Q: What does r2SCAN give for niggliite (PtSn)?
A: The unit cell volume (Z = 2) is 81.24 Å³.

Task: estimate the LDA result for Al2Ga3N3As2 [R3m, no. 160].
Answer: unit-cell volume (hexagonal axes, Z = 3) 446.6 Å³

Task: estimate the MACE-MPA-0 (machine-learned potential) result for Ca2SnO4 [Pbam, no. 55].
Answer: unit cell volume 189.1 Å³, number of formula units Z 2 and volume per atom 13.50 Å³

Q: What does r2SCAN+rVV10 give for CuPS [Pnma, no. 62]?
A: The cell volume (12 atoms) is 205.0 Å³ and the volume per atom is 17.08 Å³.

Q: What does r2SCAN+U+rVV10 give for Cr4Si2O9F2 [P321, no. 150]?
A: The unit cell volume is 187.5 Å³ and the number of formula units Z is 1.

Task: estimate the r2SCAN+rVV10 result for Cs2TlInBr6 [P21/c, no. 14].
Answer: volume of the conventional unit cell (Z = 2) 753.0 Å³

Q: What does r2SCAN give for Ca2AgReO6 [P21/c, no. 14]?
A: The unit cell volume (Z = 2) is 256.4 Å³.

Task: estimate the r2SCAN+rVV10 result for Sr4LaTe5 [I4/mmm, no. 139].
Answer: volume of the unit cell (20 atoms) 722.0 Å³

Q: What does PET-MAD-S 1.6 (machine-learned potential) give for Ga4Bi3Sb [P-43m, no. 215]?
A: The unit-cell volume is 250.7 Å³ and the number of formula units Z is 1.

Task: estimate the r2SCAN+D3(BJ)-ATM result for Hg4Se2STe [Amm2, no. 38].
Answer: volume of the unit cell 475.2 Å³ and number of formula units Z 2

Task: estimate the PBEsol result for KFeCl4 [P21/c, no. 14].
Answer: conventional cell volume (24 atoms) 696.0 Å³

Task: estimate the r2SCAN result for In12Ga6Bi [P-1, no. 2].
Answer: cell volume V (19 atoms) 479.9 Å³